Compound	Space group	Theory	Result
rhombohedral Al2PAs	R3m	GGA-PBEsol	cell volume (hexagonal axes) 259.9 Å³; number of formula units Z 3
monoclinic Ge13C3	Cm	MACE-MPA-0 (machine-learned potential)	unit cell volume 590.2 Å³; number of atoms in the cell 32
tetragonal K2(N3)Cl	P4/mbm	r²SCAN	unit cell volume (Z = 2) 241.4 Å³; volume per atom 20.12 Å³
CdZn2S3	P63mc	PET-OMat-S+D3(BJ) (machine-learned potential)	volume of the unit cell (12 atoms) 255.4 Å³; volume per atom 21.28 Å³
zeta′-Ag2Ga	-	MACE-MPA-0 (machine-learned potential)	unit-cell volume 156.1 Å³; number of atoms in the cell 9; volume per atom 17.34 Å³
TaMoS3Te	P3m1	LDA	unit cell volume (6 atoms) 113.0 Å³
γ-GeSi2N4	-	r²SCAN	cell volume (56 atoms) 491.1 Å³
tetragonal HfTiMoPd	P4mm	PET-OMat-S (machine-learned potential)	cell volume 68.25 Å³; number of formula units Z 1; volume per atom 17.06 Å³